DFT results

r²SCAN predicts that CuGe64 [R-3m] has a rigidity modulus of 45 GPa and a modulus of elasticity of 111 GPa. r2SCAN+rVV10 predicts that Y2SeS2 [Immm] (300 K) has a third- to second-order force ratio F3/F2 in percent at classical thermal displacements of 17, a percent of heat-carrying phonon scattering due to four-phonon processes of 15 and a percentage contribution of tunneling to thermal conductivity of 1. r2SCAN+rVV10 gives zinc beryllium telluride (ZnBeTe2) [Pna21] an average volume per atom of 25.1 Å3/atom. r2SCAN+rVV10 predicts that lithium silicide (Li5Si2) [R-3m] has a magnetization M of 0.00 μB per atom. r2SCAN+rVV10 predicts that PuBr3-type NdBr3 has a K0 of 26 GPa. r2SCAN + SOC predicts that mobile holes (h⁺) in layered perovskite RbLaNb2O7 [Imma] (remark: The holes are so heavy that they may hop rather than move in bands, which the calculation assumes) has a peak thermoelectric power factor per relaxation time at 300 K of 8.1 ×10¹⁰ W/(m K² s), a peak thermoelectric power factor per relaxation time at 600 K of 12 ×10¹⁰ W/(m K² s) and a peak thermoelectric power factor per relaxation time at 900 K of 15 ×10¹⁰ W/(m K² s). r²SCAN gives BiMg2VO6 [Pnma] an electric field gradient Vzz at Bi of -38.4 ×10²¹ V/m², an asymmetry parameter of the electric field gradient at Bi of 0.30, a modulus of the bismuth nuclear quadrupole coupling e²Qq/h of 392 MHz, a highest Bi NQR frequency of 64.8 MHz, an electric field gradient Vzz at V of -0.92 ×10²¹ V/m² and an asymmetry parameter of the electric field gradient at V of 0.68. HSEsol predicts that MnCo2Sn [Fm-3m] (+1.5% biaxial strain in the (111) plane) has an electronic density of states near the Fermi level (within about 0.2 eV) of 0.578 states/eV per atom, a spin polarization around the Fermi energy of -51.44 % and a largest local magnetic moment (spin contribution) of 3.815 μ_B. In the lab, unstrained MnCo2Sn (L2_1, Fm-3m) shows an ordered moment of 3.6 μB (for Mn).